First-principles data

Compound & Symmetry & Case & Functional & Remark & Result & experiment \\
\hline
OsK2COBr5 & Pnma & (100)-oriented surface, O-terminated, with Br, C and OsBr2 beneath, from the bulk band edges & HSE06 hybrid DFT & - & surface electron affinity 4.98 eV & - \\
BaCuO2(O2) & P-1 & (011) surface, ending in BaO over O, from the bulk band edges & r2SCAN meta-GGA & - & surface electron affinity 3.63 eV & - \\
Na3Mn2SbO6 & C2/m & (131) surface, ending in O over Na3Mn2SbO4, from the bulk band edges & HSE06 hybrid DFT & - & surface electron affinity 1.85 eV & - \\
SnRuTe & P21/c & (10-1) surface, ending in Sn over Te, from the bulk band edges & HSE06 hybrid DFT & - & surface electron affinity 4.06 eV & - \\
ordered Sr0.25Ca0.75F2 & Pm-3m & (221)-oriented surface, terminated by a half-occupied layer of F, with SrCa beneath, from the bulk band edges & HSE06 hybrid DFT & - & surface electron affinity -0.30 eV & - \\
ScF3 & P6/mmm & (10-10) surface, ending in half a plane of ScF over 2 F, from the bulk band edges & r2SCAN meta-GGA & - & surface electron affinity 3.84 eV & - \\
4H-AlN & P6_3mc & (10-10)-oriented surface, AlN-terminated, with Al2N2 beneath, from the bulk band edges & HSE06 hybrid DFT & - & surface electron affinity 1.39 eV & AlN (wurtzite, P63mc): surface electron affinity 1.9 eV (298 K) \\
CdBr2 & P63mc & sheet, 2 layers & HSE06+D3 & - & surface electron affinity 3.76 eV & - \\
ordered Ba0.25Sr0.75O & Pm-3m & (210)-oriented surface, Sr2O2-terminated, with BaSrO2 beneath, from the bulk band edges & HSE06 hybrid DFT & - & surface electron affinity -0.07 eV & - \\
CaCuCrS3 & P21/m & (001) surface, ending in S over S and Cr, from the bulk band edges & HSE06 hybrid DFT & - & surface electron affinity 4.13 eV & - \\
Ti3Sn2O10 & Cmm2 & (010) surface, ending in 5 O over Ti6Sn4O10, from the bulk band edges & HSE06 hybrid DFT & - & surface electron affinity 4.83 eV & - \\
Tl2O & - & sheet & HSE06 hybrid DFT & - & electron affinity 3.71 eV & - \\
GaSr6N5 & P6_3/mcm & (0001)-oriented surface, terminated by a half-occupied layer of Sr, with 2 N beneath, from the bulk band edges & HSE06 hybrid DFT & The ionisation energy lies outside the usual range, so it may be wrong & surface electron affinity 1.17 eV & - \\
ordered Mg0.75Cd0.25Te & P-43m & (110)-oriented surface, Mg2Te2-terminated, with MgCdTe2 beneath, from the bulk band edges & r²SCAN+rVV10 & - & surface electron affinity 3.55 eV & - \\
β-CaP2O6 & - & (011)-oriented surface, O-terminated, with O (out of CaO), Ca, Ca (out of CaO), PO3, 2 O, P and 3 O beneath, from the bulk band edges & HSE06 hybrid DFT & - & surface electron affinity 1.25 eV & - \\
SnGeSb4Te8 & Pm & nanosheet, 1L & DFT-LDA & doubtful & surface electron affinity 5.25 eV & - \\